orthorhombic K₂Ag₂TiTe₄ (space group C222, orthorhombic) | r2SCAN+rVV10 | energy above the convex hull 0.0 meV per atom | crystal binding energy relative to isolated atoms 3.37 eV atom⁻¹ | density ρ 4.91 g/cm3 | formation energy with SOC -0.793 eV atom⁻¹
tetragonal Mg₁₄CoFeO₁₆ (space group P4/mmm, tetragonal) | r2SCAN+U | energy above the convex hull 11 meV per atom | density ρ 3.93 g/cm3
triclinic C₁₂H₁₂Fe₂O₈S₂ (space group P-1, triclinic) | r2SCAN+rVV10 | energy above the convex hull 284 meV per atom | crystal binding energy relative to isolated atoms 4.87 eV atom⁻¹ | density ρ 1.85 g/cm3
tetragonal K₂CuBr₄ (space group P4/mmm, tetragonal) | r2SCAN+rVV10 | energy above the convex hull 20 meV per atom | crystal binding energy relative to isolated atoms 2.99 eV atom⁻¹ | density ρ 3.34 g/cm3
NiCrO(PO4) (space group C2/c) | r2SCAN+U | energy above the convex hull 0.0 meV per atom | density ρ 4.31 g/cm3
orthorhombic CsHoSiS₄ (space group P2₁2₁2₁, orthorhombic) | r2SCAN+rVV10 (remark: 4f levels left out) | energy above the convex hull 0.0 meV per atom | density ρ 4.12 g/cm3; vs experiment: CsHoSiS4 (orthorhombic): density = 4.053 g/cm³ (X-ray density)
monoclinic C₆H₁₄F₄HfN₂O₂ (space group C2/c, monoclinic) | r2SCAN+rVV10 | energy above the convex hull 142 meV per atom | crystal binding energy relative to isolated atoms 4.57 eV atom⁻¹ | density ρ 2.52 g/cm3 | formation energy with SOC -0.970 eV atom⁻¹
monoclinic LiAgCuF₆ (space group C2/c, monoclinic) | r2SCAN | energy above the convex hull 0.0 meV per atom | crystal binding energy relative to isolated atoms 3.43 eV atom⁻¹ | density ρ 4.66 g/cm3
monoclinic Tl₃SmY₂Se₆ (space group C2/m, monoclinic) | r2SCAN+rVV10 (remark: 4f levels left out) | energy above the convex hull 1 meV per atom | density ρ 6.78 g/cm3 | formation energy with SOC -1.572 eV atom⁻¹
triclinic ordered K₀.₅Na₀.₅NpBr₄ (space group P-1, triclinic) | r2SCAN+rVV10 | energy above the convex hull 88 meV per atom | crystal binding energy relative to isolated atoms 3.84 eV atom⁻¹ | density ρ 4.61 g/cm3 | formation energy with SOC -1.816 eV atom⁻¹
monoclinic FeRuO₄ (space group P2₁/c, monoclinic) | r2SCAN | energy above the convex hull 0.0 meV per atom | crystal binding energy relative to isolated atoms 5.05 eV atom⁻¹ | density ρ 5.91 g/cm3
Rb8Co3O8 (space group C2/m) | r2SCAN+U | energy above the convex hull 6 meV per atom | density ρ 3.67 g/cm3
monoclinic C₆H₅CuN₄O₂S (space group P2₁/c, monoclinic) | r2SCAN+rVV10 | energy above the convex hull 360 meV per atom | crystal binding energy relative to isolated atoms 4.81 eV atom⁻¹ | density ρ 2.13 g/cm3
monoclinic C₁₂H₁₈Br₂ (space group P2₁/c, monoclinic) | r2SCAN+rVV10 | energy above the convex hull 120 meV per atom | crystal binding energy relative to isolated atoms 4.37 eV atom⁻¹ | density ρ 1.86 g/cm3
monoclinic C₇H₈N₂O (space group P2₁, monoclinic) | r2SCAN+rVV10 | energy above the convex hull 128 meV per atom | crystal binding energy relative to isolated atoms 4.94 eV atom⁻¹ | density ρ 1.41 g/cm3
orthorhombic MgNiPt₂O₆ (space group Cmmm, orthorhombic) | r2SCAN+U | energy above the convex hull 16 meV per atom | density ρ 8.93 g/cm3 | formation energy with SOC -1.305 eV atom⁻¹
monoclinic C₆H₁₃NO₄ (space group P2/c, monoclinic) | r2SCAN+rVV10 | energy above the convex hull 110 meV per atom | crystal binding energy relative to isolated atoms 4.38 eV atom⁻¹ | density ρ 1.26 g/cm3
rhombohedral Cm₂H₄Se (space group R-3m, rhombohedral) | r2SCAN | energy above the convex hull 0.0 meV per atom | crystal binding energy relative to isolated atoms 3.80 eV atom⁻¹ | density ρ 10.15 g/cm3 | M_tot 0.00 μB per formula unit | formation energy with SOC -1.019 eV atom⁻¹
Tl2MgHgCl6 (space group P21/c) | r2SCAN+rVV10 | energy above the convex hull 35 meV per atom | crystal binding energy relative to isolated atoms 2.91 eV atom⁻¹ | density ρ 5.47 g/cm3 | formation energy with SOC -1.360 eV atom⁻¹
Li5Ni4AlO10 (space group P1) | r2SCAN+U | energy above the convex hull 4 meV per atom | density ρ 4.57 g/cm3
rhombohedral CsLaS₂ (space group R-3m, rhombohedral) | r2SCAN+rVV10 | energy above the convex hull 0.0 meV per atom | crystal binding energy relative to isolated atoms 4.98 eV atom⁻¹ | density ρ 4.32 g/cm3
LiTl3Zr3S8 (space group R-3m) | r2SCAN | energy above the convex hull 45 meV per atom | crystal binding energy relative to isolated atoms 4.60 eV atom⁻¹ | density ρ 5.22 g/cm3 | formation energy with SOC -1.337 eV atom⁻¹
monoclinic Li₃Tl₂I₅ (space group C2/m, monoclinic) | r2SCAN+rVV10 | energy above the convex hull 9 meV per atom | crystal binding energy relative to isolated atoms 2.78 eV atom⁻¹ | density ρ 5.31 g/cm3 | formation energy with SOC -1.055 eV atom⁻¹
monoclinic CuIrF₆ (space group C2/c, monoclinic) | r2SCAN+U | energy above the convex hull 0.0 meV per atom | density ρ 6.32 g/cm3 | formation energy with SOC -1.773 eV atom⁻¹